First-principles data

| Formula | Symmetry | Case | Theory | Remark | Result |
|---|---|---|---|---|---|
| Li2TlBiBr6 | R-3 | - | r²SCAN+rVV10 shifted to the HSE06 gap | - | refractive index at long wavelengths 2.05; electronic permittivity 4.20; refractive index at 589 nm 2.15; birefringence at long wavelengths 0.015; birefringence at 589 nm 0.020; Abbe number 13 |
| monoclinic YP$_3$O$_9$ | P2$_1$/m, monoclinic | - | DFT-r2SCAN | - | mean Bader charge (Y) 2.41 e; mean Bader charge (P) 3.90 e; mean Bader charge (O) -1.57 e |
| a-Se$_{0.41}$Ge$_{0.23}$Sb$_{0.23}$Ga$_{0.13}$ | - | - | r²SCAN+rVV10 | a learned potential made the glass; this method failed its lab check; its conductivities tend to be low | Allen-Feldman thermal conductivity (600 K) 0.181 W/(m K) |
| monoclinic Ra$_4$PBr$_4$ | C2/m, monoclinic | - | r²SCAN+rVV10 | - | states at Fermi level with spin-orbit coupling 0.38 per eV per atom |
| tetragonal ZrTa | P4/nmm, tetragonal | - | DFT-r2SCAN | metallic, and in good metals electrons carry most of the heat | electronic thermal conductivity by Wiedemann Franz at 300 K 18 W/(m K); bulk over shear modulus 2.49; longitudinal sound speed 4.15 km/s; transverse sound speed 2.12 km/s; mean sound speed 2.38 km/s; Debye temperature 258 K; minimum lattice thermal conductivity 0.62 W/(m K) |
| Ti11Co4In9 | Cmmm | - | DFT-r2SCAN | - | net moment 0.0 μB per atom |
| rhombohedral Ag$_6$SbF$_{12}$(10$\bar{1}$1) | R$\bar{3}$, rhombohedral | F-terminated, with F beneath | DFT-r2SCAN | - | work function 7.3 eV |
| monoclinic Zr$_5$N$_2$ | C2/c, monoclinic | - | DFT-r2SCAN | - | elastic constant (C11) 265 GPa; elastic constant (C12) 111 GPa; elastic constant (C13) 73.6 GPa; elastic constant (C22) 227 GPa; elastic constant (C23) 143 GPa; elastic constant (C33) 238 GPa |
| a-Zr$_{0.51}$Ta$_{0.34}$Al$_{0.15}$O$_{2.1}$ | - | - | r²SCAN+rVV10 | a learned potential made the glass | harmonic heat capacity (500 K) 0.467 J/(g K); harmonic heat capacity (600 K) 0.485 J/(g K) |
| BaPbTe2 | P41212 | - | r²SCAN+rVV10 | - | net moment 0.0 μB per atom |
| triclinic MgMoO$_4$·H$_2$O | P$\bar{1}$, triclinic | interstitial Mg | r²SCAN with HSE06 band edges | further charges may be stable | zero phonon line (hole capture at charge +1) 4.04 eV; relaxation energy (hole capture at charge +1) 1.03 eV; mean phonon energy (hole capture at charge +1) 89 meV; lower bound on the Huang Rhys factor (hole capture at charge +1) 11.6; classical barrier to nonradiative capture (hole capture at charge +1) 2.21 eV; emission peak if radiative (hole capture at charge +1) 3.01 eV |
| YCuZnAs2 | P3m1, trigonal | - | HSE06 + SOC | - | undoped Seebeck coefficient (a, 300 K) 204 μV/K; undoped Seebeck coefficient (a, 600 K) 50 μV/K; undoped Seebeck coefficient (a, 900 K) 1 μV/K; undoped Seebeck coefficient (c, 300 K) -106 μV/K; undoped Seebeck coefficient (c, 600 K) 48 μV/K; undoped Seebeck coefficient (c, 900 K) 116 μV/K |